DFT results

BeCdSSe (P3m1), (0001)-plane biaxial strain: -3.6%
functional: HSE06@PBE
calculated lowest direct bandgap: 1.412 eV

cesium auride (Pm3̄m), (110)-plane biaxial strain: -2.4%
functional: PBEsol
calculated lowest direct bandgap: 1.099 eV